Q: What does r2SCAN give for monoclinic Sc4Mg11Si [#11]?
A: The density is 2.15 g/cm³, the cohesive energy is 2.56 eV/atom and the states at Fermi level is 0.487 per eV per atom.

Q: What does r²SCAN+SOC give for SrFeNiAs2 [I-4m2]?
A: The orbital moments (spins along c, Ni) is 0.001 μB.